Computed values

## MnTeCl6 (space group C2/m, no. 12)
r²SCAN+U+rVV10 results
hole mass (at 13° from [10−1]): 1.2 m_e
hole mass (along b): 6.7 m_e
hole mass (at 16° from [101]): 7.6 m_e

## Cs3AcNb2O8 (cesium actinium niobium oxide) (space group P-3m1, no. 164)
r2SCAN results
hole mass (in the ab plane): 13 m_e
hole mass (along c): 4.0 m_e

## Ca4PbPo5 (space group I4/mmm, no. 139)
r²SCAN+rVV10 results
hole mass (in the ab plane): 0.13 m_e

## CsHgPdF5 (cesium mercury palladium fluoride) (space group Imma, no. 74)
r2SCAN results
hole mass (along a): 0.56 m_e
hole mass (along c): 17 m_e
hole mass (along b): 24 m_e